DFT results

* CaNbVIr2 in I-4m2, 193Ir Mössbauer spectrum: r2SCAN isomer shift against Ir metal (Ir) 2.93 mm/s
* Li2TlAlSe2S2 in C2: PBEsol lowest optical phonon at the zone centre (negative if imaginary) 62.02 cm⁻¹